Y₃Pt₂ZnIn₃ (P6̄2m, No. 189)
functional: r2SCAN meta-GGA
permittivity at 633 nm (ε1): -6.2
permittivity at 633 nm (ε2): 21

SrCaCuGeSi₂ (Fmmm, No. 69)
functional: r2SCAN meta-GGA
permittivity at 633 nm (ε1): 13
permittivity at 633 nm (ε2): 12

TiMo₂ (Fmmm, No. 69)
functional: r2SCAN meta-GGA
permittivity at 633 nm (ε1): -4.1
permittivity at 633 nm (ε2): 28

PaCrAl (C2/m, No. 12)
functional: r2SCAN meta-GGA
permittivity at 633 nm (ε1): 0.26
permittivity at 633 nm (ε2): 26

ScFeCoB₂ (I4̄m2, No. 119)
functional: r2SCAN meta-GGA
permittivity at 633 nm (ε1): -3.9
permittivity at 633 nm (ε2): 23

Ta₃Ru (Pm3̄n, No. 223)
functional: r2SCAN meta-GGA
permittivity at 633 nm (ε1): 8.2
permittivity at 633 nm (ε2): 39

Ba₂CuGe₃ (Fmmm, No. 69)
functional: r2SCAN meta-GGA
permittivity at 633 nm (ε1): 6.6
permittivity at 633 nm (ε2): 15

MgZn₆Ga (Pmm2, No. 25)
functional: r2SCAN meta-GGA
permittivity at 633 nm (ε1): -29
permittivity at 633 nm (ε2): 32

RhGeTe₄ (C2/m, No. 12)
functional: r2SCAN+rVV10
permittivity at 633 nm (ε1): -3.8
permittivity at 633 nm (ε2): 26

Y₈As₃Se₅ (R3̄m, No. 166)
functional: r2SCAN meta-GGA
permittivity at 633 nm (ε1): 0.30
permittivity at 633 nm (ε2): 1.2

AcPd₃Au₂ (P6/mmm, No. 191)
functional: r2SCAN meta-GGA
permittivity at 633 nm (ε1): -0.46
permittivity at 633 nm (ε2): 22

Sc4Pt3Al16 (P4/mmm)
functional: r2SCAN meta-GGA
permittivity at 633 nm (ε1): 2.4
permittivity at 633 nm (ε2): 26

Sr3Zn3In (Cmcm)
functional: r2SCAN meta-GGA
permittivity at 633 nm (ε1): -10
permittivity at 633 nm (ε2): 13

BaSrCuGe₃ (Fmmm, No. 69)
functional: r2SCAN meta-GGA
permittivity at 633 nm (ε1): 7.1
permittivity at 633 nm (ε2): 17

CaY₄S₆ (Cmcm, No. 63)
functional: r2SCAN meta-GGA
permittivity at 633 nm (ε1): -0.62
permittivity at 633 nm (ε2): 4.2

rocksalt ytterbium arsenide
functional: r2SCAN meta-GGA
permittivity at 633 nm (ε1): 1.4
permittivity at 633 nm (ε2): 5.7

Ga₅Sn₄ (I4/mmm, No. 139)
functional: r2SCAN meta-GGA
permittivity at 633 nm (ε1): -47
permittivity at 633 nm (ε2): 27

MnNiCuGa (F4̄3m, No. 216)
functional: r2SCAN meta-GGA
permittivity at 633 nm (ε1): -3.2
permittivity at 633 nm (ε2): 12

La₂Cu₄AuGe₃ (P4̄m2, No. 115)
functional: r2SCAN meta-GGA
permittivity at 633 nm (ε1): -2.5
permittivity at 633 nm (ε2): 14

terbium diantimonide (Cmce, No. 64)
functional: r2SCAN+rVV10
permittivity at 633 nm (ε1): 2.5
permittivity at 633 nm (ε2): 13

LaGa2Al6 (P4/mmm)
functional: r2SCAN meta-GGA
permittivity at 633 nm (ε1): -23
permittivity at 633 nm (ε2): 41

LaAg₄Al₈ (I4/mmm, No. 139)
functional: r2SCAN meta-GGA
permittivity at 633 nm (ε1): -8.5
permittivity at 633 nm (ε2): 32

CaHfTiPt2 (I-4m2)
functional: r2SCAN meta-GGA
permittivity at 633 nm (ε1): 2.2
permittivity at 633 nm (ε2): 13

Sc3IrGa3Ge2 (P-62m)
functional: r2SCAN meta-GGA
permittivity at 633 nm (ε1): 16
permittivity at 633 nm (ε2): 21